DFT results

According to r2SCAN meta-GGA, La2(SO4)3 (100) (C2/c, monoclinic) (terminated by a half layer of O, with S beneath, from the bulk band edges) has a surface ionization energy of 9.38 eV.
According to HSE06 hybrid DFT, a N atom occupying a Se lattice site in Ba2P2Se6 (P2_1/c, monoclinic) (site 4e at 0.15 0.2 0.96) has a transition level above valence band (+1/0) of 0.39 eV, a transition level below conduction band (+1/0) of 2.75 eV, a transition level above valence band (0/-1) of 0.95 eV and a transition level below conduction band (0/-1) of 2.18 eV.
At the r²SCAN+rVV10 level, NbBO4(100) [I4_1/amd] on a Nb2Se9(010) [P-1] substrate shows a work of separation of 0.861 J/m², a shortest distance across of 1.99 Å and an interface dipole of 0.709 eV.
According to r²SCAN+SOC, electrons in beta-Na2S2 (P63/mmc) has a Seebeck coefficient at 600 K (doping 1e+18 per cm³) of -516 μV/K, a Seebeck coefficient at 600 K (doping 1e+19 per cm³) of -320 μV/K and a Seebeck coefficient at 600 K (doping 1e+20 per cm³) of -144 μV/K.
At the r2SCAN meta-GGA level, In2Zr3OF12 (R-3m, rhombohedral) shows a volume of 14.3 Å³ per atom.
At the DFT (PBEsol) level, ZrCoPtZn (F-43m) (on the lattice of ZrCoNiZn) shows a density of states within about 0.2 eV of the Fermi level of 0.542 states/eV per atom, a mean Fermi velocity of 3.705 10⁵ m/s, a spin polarisation near the Fermi level of 9.03 % and a largest spin moment on one atom of 0.720 μB.
According to r²SCAN+rVV10, C3H9AlCl2OSi (P2_1/c, monoclinic) has a gap slope with pressure of 68.2 meV/GPa, a computed gap slope with log volume of -0.50 eV, a computed least direct gap slope with log volume of -0.50 eV and a hydrostatic bulk modulus of 7.3 GPa.
According to r²SCAN with HSE06 band edges, S vacancy in CdZn4S5 (P3m1) (site 1b at 1/3 2/3 0.77, in the growth that favours it most) (remark: further charges may be stable) has a formation energy with Fermi level at valence band top (charge +2) of -0.42 eV and a formation energy with Fermi level at valence band top (charge 0) of 2.46 eV.
According to HSE06+SOC, electron carriers in Ag3Ga3SiSe8 (P-4, tetragonal) has a highest power factor over relaxation time (300 K) of 1.6 ×10¹⁰ W/(m K² s), a highest power factor over relaxation time (600 K) of 4.4 ×10¹⁰ W/(m K² s) and a highest power factor over relaxation time (900 K) of 7.7 ×10¹⁰ W/(m K² s).
According to r²SCAN+rVV10, GeSe(100) [Pnma] on a Rb2HgO2(110) [I4/mmm] substrate has a work of separation of 0.474 J/m², a shortest distance across of 1.99 Å and an interface dipole of 2.48 eV.
At the HSE06 hybrid DFT level, Li3VF6 (Pna2_1, orthorhombic) shows a computed band gap of 3.67 eV.
According to r²SCAN+SOC, Ag4SnP10 (R3m, rhombohedral) (remark: The undoped crystal's own electrons and holes change the coefficient by 10 μV/K or more up to 10²⁰ per cm³ at 300 K, up to 10²⁰ at 600 K and up to 10²⁰ at 900 K, and the second set's often at heavier doping and lower temperature too. Those values, of which some even have their sign reversed, hang on the overlap, and on giving electrons and holes the same relaxation time. r2SCAN can close a real gap. HSE06 gives these bands no gap) has a undoped carriers of each sign (300 K) of 4.4e+19 per cm³, a undoped carriers of each sign (600 K) of 5.2e+19 per cm³ and a undoped carriers of each sign (900 K) of 6.7e+19 per cm³.